According to AM05, tetragonal Zr2Ti2GeSi in P4mm has a unit cell volume (6 atoms) of 104.6 Å³ and a volume per atom of 17.44 Å³.
At the EAM (force field) level, hexagonal Co3Cu in P-6m2 shows a unit cell volume (Z = 1) of 45.16 Å³.
At the r2SCAN+U level, rhombohedral BaFe2O4 in R3 shows a unit cell volume (hexagonal axes, Z = 3) of 371.7 Å³ and a volume per atom of 17.70 Å³.
According to PET-OMat-S (machine-learned potential), orthorhombic Na9Sn4 in Cmcm has a unit cell volume of 1503 Å³ and a number of atoms in the cell of 52.
According to r2SCAN+U+rVV10, monoclinic K3NaFeCl6 in C2/m has a unit cell volume of 1694 Å³ and a number of formula units Z of 4.
According to PBE+U, monoclinic Sr2GdAs6 in P2_1/c has a unit cell volume of 490.0 Å³ and a number of atoms in the cell of 18.
At the PET-OMat-S (machine-learned potential) level, trigonal LaVTaO6 in P312 shows a unit cell volume (Z = 1) of 123.4 Å³.
According to DFT-PBEsol, monoclinic Ca2Mg2AgAu3Zn2 in C2 has a unit cell volume (Z = 2) of 411.2 Å³.